Calculated properties

HSE06, on r²SCAN's cells run on Sr3GaN3 (P63/m) finished: HSE06 gap pressure coefficient ∂Eg/∂p = 24.5 meV per GPa, volume deformation potential aV of the HSE06 bandgap = -1.65 eV